DFT results

Calculations on NbWIr6 in P4/mmm with DFT (r2SCAN) yield a ΔE_hull of 31 meV per atom, a cohesive energy per atom of 7.64 eV atom⁻¹, a DOS(EF) of 0.40 per eV per atom, a γ_bare of 7.52 mJ/(mol K²), a ρ_calc of 20.25 g/cm³ and a formation energy per atom including spin-orbit coupling of -0.488 eV atom⁻¹.